compound; symmetry; method; result
MnNaSeS; Pmmn; r2SCAN shifted to the HSE06 gap; "calculated excess of the optical onset over the energy gap 0.62 eV; photon energy at which the direct absorption coefficient reaches 10 μm⁻¹ 2.07 eV; limiting efficiency of a 0.5-micrometre-thick solar cell based on the direct absorption spectrum 16.0 %"
SnRhTi; Cm; r2SCAN shifted to the HSE06 gap; "calculated excess of the optical onset over the energy gap 0.39 eV; photon energy at which the direct absorption coefficient reaches 10 μm⁻¹ 1.28 eV; direct contribution to the absorption coefficient at 589 nm 57 per μm; limiting efficiency of a 0.5-micrometre-thick solar cell based on the direct absorption spectrum 17.9 %"
V2(HPO4)3(PO4); P1; r2SCAN+U shifted to the HSE06 gap; "calculated excess of the optical onset over the energy gap 0.13 eV; photon energy at which the direct absorption coefficient reaches 10 μm⁻¹ 3.19 eV; direct contribution to the absorption coefficient at 589 nm 0.00 per μm; limiting efficiency of a 0.5-micrometre-thick solar cell based on the direct absorption spectrum 12.4 %"
AuRbPo; Pmma; r2SCAN shifted to the HSE06 gap + spin-orbit coupling; "calculated excess of the optical onset over the energy gap 0.12 eV; photon energy at which the direct absorption coefficient reaches 10 μm⁻¹ 1.76 eV; limiting efficiency of a 0.5-micrometre-thick solar cell based on the direct absorption spectrum 27.8 %"
RaMgBiH; P3m1; r2SCAN shifted to the HSE06 gap + spin-orbit coupling; "calculated excess of the optical onset over the energy gap 0.25 eV; photon energy at which the direct absorption coefficient reaches 10 μm⁻¹ 2.15 eV; direct contribution to the absorption coefficient at 589 nm 9.1 per μm; limiting efficiency of a 0.5-micrometre-thick solar cell based on the direct absorption spectrum 23.0 %"
WLiSb₂O₈; Cmmm; r2SCAN+U shifted to the HSE06 gap; "calculated excess of the optical onset over the energy gap 2.10 eV; photon energy at which the direct absorption coefficient reaches 10 μm⁻¹ 3.89 eV; direct contribution to the absorption coefficient at 589 nm 0.13 per μm; limiting efficiency of a 0.5-micrometre-thick solar cell based on the direct absorption spectrum 0.9 %"
K2Ni(CO3)(PO4); P21/m; r2SCAN+U shifted to the HSE06 gap; "calculated excess of the optical onset over the energy gap 0.02 eV; photon energy at which the direct absorption coefficient reaches 10 μm⁻¹ 2.19 eV; direct contribution to the absorption coefficient at 589 nm 1.8 per μm; limiting efficiency of a 0.5-micrometre-thick solar cell based on the direct absorption spectrum 27.2 %"
ZrAgLi₂F₈; I4̄; r2SCAN shifted to the HSE06 gap; "calculated excess of the optical onset over the energy gap 0.04 eV; photon energy at which the direct absorption coefficient reaches 10 μm⁻¹ 2.72 eV; direct contribution to the absorption coefficient at 589 nm 0.00 per μm; limiting efficiency of a 0.5-micrometre-thick solar cell based on the direct absorption spectrum 6.6 %"
MgPa₂Sb₂N₂; C2/m; r2SCAN shifted to the HSE06 gap; "calculated excess of the optical onset over the energy gap 0.29 eV; photon energy at which the direct absorption coefficient reaches 10 μm⁻¹ 1.05 eV; direct contribution to the absorption coefficient at 589 nm 49 per μm; limiting efficiency of a 0.5-micrometre-thick solar cell based on the direct absorption spectrum 9.6 %"
Sr₂RaP₂; P3̄m1; r2SCAN+rVV10 shifted to the HSE06 gap; "calculated excess of the optical onset over the energy gap 0.02 eV; photon energy at which the direct absorption coefficient reaches 10 μm⁻¹ 2.65 eV; direct contribution to the absorption coefficient at 589 nm 0.00 per μm; limiting efficiency of a 0.5-micrometre-thick solar cell based on the direct absorption spectrum 19.1 %"
Y₃BSe₆; Cmc2₁; r2SCAN+rVV10 shifted to the HSE06 gap; "calculated excess of the optical onset over the energy gap 0.18 eV; photon energy at which the direct absorption coefficient reaches 10 μm⁻¹ 3.00 eV; direct contribution to the absorption coefficient at 589 nm 0.00 per μm; limiting efficiency of a 0.5-micrometre-thick solar cell based on the direct absorption spectrum 11.0 %"
NpInRbCl₆; P4₂nm; r2SCAN+rVV10 shifted to the HSE06 gap; "calculated excess of the optical onset over the energy gap 0.00 eV; photon energy at which the direct absorption coefficient reaches 10 μm⁻¹ 2.51 eV; direct contribution to the absorption coefficient at 589 nm 0.00 per μm; limiting efficiency of a 0.5-micrometre-thick solar cell based on the direct absorption spectrum 12.5 %"
AgH₂F₄; Fddd; r2SCAN+rVV10 shifted to the HSE06 gap; "calculated excess of the optical onset over the energy gap 0.04 eV; photon energy at which the direct absorption coefficient reaches 10 μm⁻¹ 3.21 eV; direct contribution to the absorption coefficient at 589 nm 0.00 per μm; limiting efficiency of a 0.5-micrometre-thick solar cell based on the direct absorption spectrum 3.0 %"
Sc₂Cu₃CsS₅; Cmcm; r2SCAN shifted to the HSE06 gap; "calculated excess of the optical onset over the energy gap 0.20 eV; photon energy at which the direct absorption coefficient reaches 10 μm⁻¹ 2.71 eV; direct contribution to the absorption coefficient at 589 nm 0.00 per μm; limiting efficiency of a 0.5-micrometre-thick solar cell based on the direct absorption spectrum 14.9 %"
Bi₂TeSeI₂; Pm; r2SCAN shifted to the HSE06 gap + spin-orbit coupling; "calculated excess of the optical onset over the energy gap 0.20 eV; photon energy at which the direct absorption coefficient reaches 10 μm⁻¹ 1.41 eV; direct contribution to the absorption coefficient at 589 nm 22 per μm; limiting efficiency of a 0.5-micrometre-thick solar cell based on the direct absorption spectrum 24.4 %"
Mn₈Ca₅Sr₃O₂₄; P4/mmm; r2SCAN+U shifted to the HSE06 gap; "calculated excess of the optical onset over the energy gap 0.33 eV; photon energy at which the direct absorption coefficient reaches 10 μm⁻¹ 2.62 eV; direct contribution to the absorption coefficient at 589 nm 0.00 per μm; limiting efficiency of a 0.5-micrometre-thick solar cell based on the direct absorption spectrum 12.3 %"
Li2CaCeS4; P2/m; r2SCAN shifted to the HSE06 gap; "calculated excess of the optical onset over the energy gap 0.37 eV; photon energy at which the direct absorption coefficient reaches 10 μm⁻¹ 2.91 eV; direct contribution to the absorption coefficient at 589 nm 0.00 per μm; limiting efficiency of a 0.5-micrometre-thick solar cell based on the direct absorption spectrum 11.6 %"
Ba2OsO5(OH); Cm; r2SCAN shifted to the HSE06 gap; "calculated excess of the optical onset over the energy gap 0.04 eV; photon energy at which the direct absorption coefficient reaches 10 μm⁻¹ 2.33 eV; direct contribution to the absorption coefficient at 589 nm 2.5 per μm; limiting efficiency of a 0.5-micrometre-thick solar cell based on the direct absorption spectrum 23.5 %"
OsBr₂Cl₆; P2₁/c; r2SCAN+rVV10 shifted to the HSE06 gap; "calculated excess of the optical onset over the energy gap 0.23 eV; photon energy at which the direct absorption coefficient reaches 10 μm⁻¹ 2.06 eV; direct contribution to the absorption coefficient at 589 nm 12 per μm; limiting efficiency of a 0.5-micrometre-thick solar cell based on the direct absorption spectrum 25.1 %"
Co₃O₂F₄; P1̄; r2SCAN+U shifted to the HSE06 gap; "calculated excess of the optical onset over the energy gap 0.03 eV; photon energy at which the direct absorption coefficient reaches 10 μm⁻¹ 2.68 eV; limiting efficiency of a 0.5-micrometre-thick solar cell based on the direct absorption spectrum 20.7 %"
LaUO2I2; P4mm; r2SCAN+rVV10 shifted to the HSE06 gap; "calculated excess of the optical onset over the energy gap 0.33 eV; photon energy at which the direct absorption coefficient reaches 10 μm⁻¹ 2.40 eV; direct contribution to the absorption coefficient at 589 nm 0.32 per μm; limiting efficiency of a 0.5-micrometre-thick solar cell based on the direct absorption spectrum 16.6 %"
CuCsIBr₆; P1; r2SCAN+rVV10 shifted to the HSE06 gap; "calculated excess of the optical onset over the energy gap 0.04 eV; photon energy at which the direct absorption coefficient reaches 10 μm⁻¹ 3.04 eV; direct contribution to the absorption coefficient at 589 nm 4.8 per μm; limiting efficiency of a 0.5-micrometre-thick solar cell based on the direct absorption spectrum 20.3 %"
rutile VO2; P42/mnm; r2SCAN+U shifted to the HSE06 gap; "calculated excess of the optical onset over the energy gap 0.24 eV; photon energy at which the direct absorption coefficient reaches 10 μm⁻¹ 2.49 eV; direct contribution to the absorption coefficient at 589 nm 0.00 per μm; limiting efficiency of a 0.5-micrometre-thick solar cell based on the direct absorption spectrum 16.7 %"
Cr₃InMg₂S₈; R3̄m; r2SCAN shifted to the HSE06 gap; "calculated excess of the optical onset over the energy gap 0.11 eV; photon energy at which the direct absorption coefficient reaches 10 μm⁻¹ 2.95 eV; direct contribution to the absorption coefficient at 589 nm 0.00 per μm; limiting efficiency of a 0.5-micrometre-thick solar cell based on the direct absorption spectrum 6.9 %"
Cs2NpTa3O12; R-3m; r2SCAN shifted to the HSE06 gap; "calculated excess of the optical onset over the energy gap 0.84 eV; photon energy at which the direct absorption coefficient reaches 10 μm⁻¹ 3.78 eV; direct contribution to the absorption coefficient at 589 nm 0.00 per μm; limiting efficiency of a 0.5-micrometre-thick solar cell based on the direct absorption spectrum 2.2 %"
InCe₂Na₃S₆; C2/m; r2SCAN shifted to the HSE06 gap; "calculated excess of the optical onset over the energy gap 0.11 eV; photon energy at which the direct absorption coefficient reaches 10 μm⁻¹ 4.88 eV; direct contribution to the absorption coefficient at 589 nm 0.00 per μm; limiting efficiency of a 0.5-micrometre-thick solar cell based on the direct absorption spectrum 5.9 %"
MgAg₄O₆; R3̄m; r2SCAN shifted to the HSE06 gap; "calculated excess of the optical onset over the energy gap 0.25 eV; photon energy at which the direct absorption coefficient reaches 10 μm⁻¹ 1.59 eV; direct contribution to the absorption coefficient at 589 nm 7.7 per μm; limiting efficiency of a 0.5-micrometre-thick solar cell based on the direct absorption spectrum 25.7 %"
BiAg₃S₃; R3c; r2SCAN shifted to the HSE06 gap; "calculated excess of the optical onset over the energy gap 0.78 eV; photon energy at which the direct absorption coefficient reaches 10 μm⁻¹ 2.81 eV; direct contribution to the absorption coefficient at 589 nm 0.00 per μm; limiting efficiency of a 0.5-micrometre-thick solar cell based on the direct absorption spectrum 10.1 %"
ULiI₄Cl₂; C2; r2SCAN+rVV10 shifted to the HSE06 gap; "calculated excess of the optical onset over the energy gap 0.02 eV; photon energy at which the direct absorption coefficient reaches 10 μm⁻¹ 2.27 eV; direct contribution to the absorption coefficient at 589 nm 3.0 per μm; limiting efficiency of a 0.5-micrometre-thick solar cell based on the direct absorption spectrum 26.9 %"
Cu₃TlS₂; C2/m; r2SCAN shifted to the HSE06 gap; "calculated excess of the optical onset over the energy gap 0.29 eV; photon energy at which the direct absorption coefficient reaches 10 μm⁻¹ 2.08 eV; direct contribution to the absorption coefficient at 589 nm 11 per μm; limiting efficiency of a 0.5-micrometre-thick solar cell based on the direct absorption spectrum 24.8 %"
NbCsBr₃Cl₃; R3m; r2SCAN+rVV10 shifted to the HSE06 gap; "calculated excess of the optical onset over the energy gap 0.06 eV; photon energy at which the direct absorption coefficient reaches 10 μm⁻¹ 2.70 eV; direct contribution to the absorption coefficient at 589 nm 0.00 per μm; limiting efficiency of a 0.5-micrometre-thick solar cell based on the direct absorption spectrum 11.5 %"
FePbAg₂F₈; P2/m; r2SCAN+U shifted to the HSE06 gap; "calculated excess of the optical onset over the energy gap 0.10 eV; photon energy at which the direct absorption coefficient reaches 10 μm⁻¹ 0.88 eV; direct contribution to the absorption coefficient at 589 nm 1.8 per μm; limiting efficiency of a 0.5-micrometre-thick solar cell based on the direct absorption spectrum 19.5 %"